Q: What does r2SCAN give for Y4NS2 in R-3m?
A: The modulus of the sulfur nuclear quadrupole coupling e²Qq/h is 1.97 MHz and the highest nuclear quadrupole resonance frequency of sulfur is 0.984 MHz.

Q: What does r2SCAN give for YIrC in P42/mmc?
A: The elastic stiffness C11 is 484 GPa, the elastic stiffness C12 is 80.1 GPa, the elastic stiffness C13 is 90.1 GPa, the elastic stiffness C33 is 126 GPa, the elastic stiffness C44 is 42.6 GPa and the elastic stiffness C66 is 32.9 GPa.

Task: estimate the HSE06+D3(BJ) result for Hf4S2Se5Te in P3m1 (remark: doubtful: it includes the strain energy of another functional's geometry).
Answer: formation enthalpy -1.53 eV atom⁻¹

Task: estimate the BEEF-vdW result for Zr2SnPtSe8 in P3m1 (+1% isotropic strain within the (0001) plane).
Answer: V/N 27.8 A^3/atom

Q: What does r2SCAN give for Mg2Rh3Sn2 in R3m?
A: The imaginary part of the dielectric constant due to interband transitions at 0.5 eV is 48, the imaginary part of the dielectric constant due to interband transitions at 0.75 eV is 28, the imaginary part of the dielectric constant due to interband transitions at 1 eV is 15, the imaginary part of the dielectric constant due to interband transitions at 1.25 eV is 16, the imaginary part of the dielectric constant due to interband transitions at 1.5 eV is 24 and the imaginary part of the dielectric constant due to interband transitions at 2 eV is 15.

Q: What does r²SCAN+rVV10 with HSE06 band edges give for F-43m AlP(100) on I-4 ZnAl2Te4(100)?
A: The band offset VBM(film) − VBM(substrate) is -0.73 eV and the band offset CBM(film) − CBM(substrate) is -0.66 eV.

Q: What does HSE06 give for a phosphorus dopant on an aluminum site (P_Al) in amorphous Al0.5N0.5 (remark: this method failed its lab check in oxides; a learned potential made the glass)?
A: The standard deviation over sites of the +2/+1 transition level above the valence band edge is 0.31 eV, the standard deviation over sites of the +1/0 transition level above the valence band edge is 0.27 eV and the standard deviation over sites of the +2/0 transition level above the valence band edge is 0.17 eV.

Task: estimate the r2SCAN result for Ca2ScTaO6 in P21/m (at T = 300 K).
Answer: frequency at 50% cumulative lattice thermal conductivity 75 cm^-1 and frequency at 90% cumulative lattice thermal conductivity 281 cm^-1